{"compound": "Zn3BeO4", "space_group": "Pmn21", "system": "Zn vacancy, site 2a at 0 0.15 0", "method": "r²SCAN with HSE06 band edges", "charge-state transition level (−2/−1) referenced to the VBM [eV]": 1.67, "charge-state transition level (−2/−1) under the CBM [eV]": 1.81}
{"compound": "Au2Al2Se3S", "space_group": "C2, #5", "method": "r²SCAN shifted to the HSE06 gap", "refractive index n for 589 nm light polarised at 16° to the c axis": 2.73, "589 nm refractive index along an indicatrix axis inclined at 47° to a": 2.77, "refractive index along the b axis at 589 nm": 2.81}
{"compound": "I41md NbP(001) on a Cmc21 Si2N2O(110) substrate", "method": "r²SCAN+rVV10", "shortest interatomic distance across the interface [angstrom]": 2.05}
{"compound": "ZrAl2Ge2", "space_group": "Cmcm", "method": "r²SCAN", "Re(ε) at 633 nm": 8.4, "imaginary part of the dielectric constant at a wavelength of 633 nm": 39}